DFT results

Formula; Space group; Theory; Result
monoclinic Cs₂Na₃Br₅; C2/m; hybrid DFT (HSE06); unit-cell volume (20 atoms) 716.9 Å³
orthorhombic VRe; Imma; DFT (LDA); unit-cell volume (Z = 4) 107.0 Å³
tetragonal Sr₂Au₃Al₄Si; P4̄m2; DFT (r2SCAN); unit-cell volume (10 atoms) 209.2 Å³
chalcopyrite GaAlN₂; -; DFT (PBE); "unit-cell volume 179.4 Å³; number of formula units Z 4; volume per atom 11.21 Å³"
trigonal NaYCu₂As₂; P3̄m1; DFT (r2SCAN); unit-cell volume (6 atoms) 116.6 Å³
hexagonal CsPdH₃; P6₃/mmc; hybrid DFT (HSE06); "unit-cell volume 184.6 Å³; number of atoms in the cell 10"
BaRhSi; P213; DFT (r2SCAN); "unit-cell volume 292.6 Å³; number of atoms in the cell 12"
trigonal NbWCN; P3m1; DFT (PBEsol); unit-cell volume (4 atoms) 42.23 Å³